Computed values

Yb$_{4}$AmO(BO$_{3}$)$_{3}$ (space group Cm) | r2SCAN meta-GGA | electron occupation of the 5d subshell per ytterbium atom: 0.9 | normalized first moment of the occupied Yb 5d projected density of states about E$_{F}$: -6.92 eV | electron occupation of the 4f subshell per ytterbium atom: 13.7 | normalized first moment of the occupied Yb 4f projected density of states about E$_{F}$: -0.51 eV | electron occupation of the 6d subshell per americium atom: 1.0 | normalized first moment of the occupied Am 6d projected density of states about E$_{F}$: -6.02 eV
α-KHoW$_{2}$O$_{8}$ | r2SCAN meta-GGA | electron occupation of the 2p subshell per oxygen atom: 4.8 | oxygen 2p band centre (filled states only, valence band top at zero): -2.03 eV
CaNi2(PO4)2 (space group R-3) | r2SCAN+U | electron occupation of the 3d subshell per nickel atom: 8.2 | nickel 3d band centre (filled states only, valence band top at zero): -2.43 eV | electron occupation of the 3p subshell per phosphorus atom: 1.1 | phosphorus 3p band centre (filled states only, valence band top at zero): -5.20 eV | electron occupation of the 2p subshell per oxygen atom: 5.1 | oxygen 2p band centre (filled states only, valence band top at zero): -3.00 eV
Nb3Mo2Rh (space group P4/mmm) | r2SCAN meta-GGA | electron occupation of the 4d subshell per niobium atom: 4.1 | normalized first moment of the occupied Nb 4d projected density of states about E$_{F}$: -2.53 eV | electron occupation of the 4d subshell per molybdenum atom: 5.3 | normalized first moment of the occupied Mo 4d projected density of states about E$_{F}$: -2.18 eV | electron occupation of the 4d subshell per rhodium atom: 8.2 | normalized first moment of the occupied Rh 4d projected density of states about E$_{F}$: -3.30 eV
CsLaVSe$_{4}$ (space group P2$_{1}$/m) | r2SCAN+rVV10 | electron occupation of the 5p subshell per cesium atom: 6.0 | cesium 5p band centre (filled states only, valence band top at zero): -8.82 eV | electron occupation of the 5d subshell per lanthanum atom: 1.8 | electron occupation of the 4f subshell per lanthanum atom: 0.2 | lanthanum 4f band centre (filled states only, valence band top at zero): -2.21 eV | electron occupation of the 3d subshell per vanadium atom: 3.7
Hf$_{6}$PdIn$_{2}$ (space group P$\bar{6}$2m) | r2SCAN meta-GGA | electron occupation of the 5p subshell per indium atom: 2.5 | normalized first moment of the occupied In 5p projected density of states about E$_{F}$: -2.49 eV
Sr$_{2}$MgNi$_{2}$ (space group Immm) | r2SCAN meta-GGA | electron occupation of the 3d subshell per nickel atom: 9.1 | normalized first moment of the occupied Ni 3d projected density of states about E$_{F}$: -1.40 eV
Rb$_{2}$NpTaS$_{6}$ (space group R$\bar{3}$m) | r2SCAN+rVV10 | electron occupation of the 4p subshell per rubidium atom: 6.0 | rubidium 4p band centre (filled states only, valence band top at zero): -10.34 eV | electron occupation of the 6d subshell per neptunium atom: 2.7 | electron occupation of the 5f subshell per neptunium atom: 3.9 | neptunium 5f band centre (filled states only, valence band top at zero): -1.47 eV | electron occupation of the 5d subshell per tantalum atom: 3.5